Computed values

Within PET-MAD-S 1.6 (machine-learned potential), Mg2SiO4 [Fddd] is found to have a volume of the unit cell (56 atoms) of 582.1 Å³. Within MACE-MPA-0 (machine-learned potential), SrCaTi2O6 [Cmcm] is found to have a unit cell volume of 474.9 Å³ and a number of formula units Z of 4. Within DFT (r2SCAN), TiHfO4 [F-43m] is found to have a conventional cell volume of 648.1 Å³ and a number of atoms in the cell of 24. Sc2Co3Si [R-3m] was studied in DFT (r2SCAN), where its cell volume (hexagonal axes) equals 246.8 Å³ and its number of atoms in the cell equals 18. Within LAK, CdCl2-type CoCl2 [R-3m] is found to have a unit-cell volume (hexagonal axes, Z = 3) of 194.9 Å³. Within DFT (PBEsol), Nb8In [Fmmm] is found to have a unit cell volume of 643.7 Å³ and a number of formula units Z of 4. WNb2S6 [P-6m2] was studied in GFN1-xTB (tight binding) (remark: doubtful: it relaxed to a cell whose proportions differ from the given one's by over 8%), where its unit cell volume (9 atoms) equals 150.3 Å³. Within PET-OMat-S (machine-learned potential), TaNbAsP [Imm2] is found to have a volume of the unit cell of 134.9 Å³ and a number of atoms in the cell of 8. L12 Ag3Au was studied in DFT (PBEsol), where its unit cell volume (Z = 1) equals 66.71 Å³ and its volume per atom equals 16.68 Å³. B3AlN4 [Amm2] was studied in DFT (PBEsol), where its unit cell volume (16 atoms) equals 112.3 Å³. Within hybrid DFT (HSE06), C2NbMo3 [P-3m1] is found to have a unit cell volume of 151.3 Å³ and a number of atoms in the cell of 12. chalcopyrite MgSiN2 was studied in DFT (PBEsol), where its volume of the conventional unit cell (16 atoms) equals 169.8 Å³.